Simulation summary

Formula & Symmetry & Functional & Result \\
\hline
Mg4Bi & P-3m1 & DFT-r2SCAN & volume of the unit cell (5 atoms) 123.9 Å³; volume per atom 24.78 Å³ \\
Hg$_2$SeTe & R3m & Stillinger-Weber (force field) & cell volume (hexagonal axes) 370.1 Å³; number of formula units Z 3 \\
Fe7Si2O12 & C2/c & r2SCAN+U & unit-cell volume 862.7 Å³; number of atoms in the cell 84 \\
Ba$_3$In$_2$O$_5$Cl$_2$ & I4/mmm & PET-OMAD-S (machine-learned potential) & unit-cell volume (24 atoms) 446.8 Å³ \\
Zr$_4$NiGa & P4/mcc & DFT-r2SCAN & cell volume V 233.4 Å³; number of atoms in the cell 12 \\
Ag2InGaO4 & P-6m2 & r2SCAN+D3(BJ) & unit cell volume 210.9 Å³; number of formula units Z 2 \\
ZnCd$_3$S$_4$ & P6$_3$mc & Stillinger-Weber (force field) & volume of the unit cell 376.3 Å³; number of formula units Z 2 \\
CCePRu2 & Cmcm & DFT-r2SCAN & volume of the conventional unit cell 302.2 Å³; number of formula units Z 4; volume per atom 15.11 Å³ \\
PdV2O6 & P-1 & DFT-r2SCAN & cell volume V (9 atoms) 103.2 Å³ \\
GdPdGa & P$\bar{6}$2m & DFT-PBEsol & unit cell volume 174.3 Å³; number of atoms in the cell 9 \\
GdNaO6Ti2 & Pmn21 & r2SCAN+U & conventional cell volume (Z = 2) 222.8 Å³ \\
CaTiO3 & R3m & MACE-MPA-0 (machine-learned potential) & unit cell volume (hexagonal axes, Z = 3) 179.6 Å³; volume per atom 11.97 Å³ \\
TiNbSb & P4/nmm & DFT-PBEsol & unit-cell volume (6 atoms) 108.9 Å³ \\
Ca$_2$VO$_4$ & I4/mmm & DFT-r2SCAN & unit cell volume (Z = 2) 166.7 Å³ \\
TiVRu$_2$ & Fm$\bar{3}$m & DFT-r2SCAN & unit cell volume 222.1 Å³; number of formula units Z 4; volume per atom 13.88 Å³ \\
ScPaS3 & Cmcm & DFT-r2SCAN & volume of the conventional unit cell 419.6 Å³; number of formula units Z 4; volume per atom 20.98 Å³ \\
LiTiO$_2$ & I4$_1$/amd & DFT-r2SCAN & cell volume 138.7 Å³; number of atoms in the cell 16 \\
bcc Au & - & AM05 & unit-cell volume (2 atoms) 33.91 Å³ \\
CuZn$_2$GaO$_4$ & Pmn2$_1$ & DFT-r2SCAN & unit cell volume (16 atoms) 189.0 Å³; volume per atom 11.81 Å³ \\
Fr$_2$TiCl$_6$ & Fm$\bar{3}$m & PET-MAD-S 1.6+D3(BJ) (machine-learned potential) & unit cell volume 1069 Å³; number of atoms in the cell 36 \\
Zr$_2$C & R$\bar{3}$m & DFT-r2SCAN & unit-cell volume (hexagonal axes, 9 atoms) 156.1 Å³ \\
Cd$_2$ZrSnO$_6$ & P4/mmm & DFT-PBEsol & unit cell volume 133.2 Å³; number of atoms in the cell 10; volume per atom 13.32 Å³ \\
CuIn2S4 & Imma & DFT-r2SCAN & unit-cell volume 599.2 Å³; number of formula units Z 4; volume per atom 21.40 Å³ \\
MgHf$_2$Ni$_2$ & P4/mbm & DFT-r2SCAN & cell volume V (Z = 2) 166.7 Å³ \\